With r2SCAN, we obtain for Ti$_{2}$Cu$_{2}$Tb$_{2}$Ba$_{2}$O$_{11}$ (No. 123) a Néel temperature T$_{N}$ with the 4f magnetic moments neglected of 226 K, a mean-field ordering temperature excluding 4f moments of 385 K, a θ$_{CW}$ without 4f moments of -319 K, a bandwidth of the spin-wave dispersion of 444 meV and a speed of the fastest magnons of 140 km s⁻¹.